Computed values

Compound  Theory  VBO (first layer − the second layer) [eV]  Computed Eg(first layer) [eV]  Computed Eg(second layer) [eV]
LaAl0.25Sc0.75O3/SrZr0.5Hf0.5O3 on SrZr0.5Hf0.5O3(001)  a dielectric-dependent hybrid+SOC  0.505  6.169  6.167